Crystal	Space group	Theory	Result
Ru	R-3m	GGA-PBEsol	volume of the unit cell (hexagonal axes, 9 atoms) 120.2 Å³
ThSi2-type YSi$_2$	I4$_1$/amd	PET-OMAD-S (machine-learned potential)	unit cell volume 224.3 Å³; number of atoms in the cell 12
CsRbCdGe	Amm2	r²SCAN	unit-cell volume 634.7 Å³; number of formula units Z 4; volume per atom 39.67 Å³
Nd$_2$InGe$_2$	P4/mbm	r²SCAN	cell volume (10 atoms) 248.1 Å³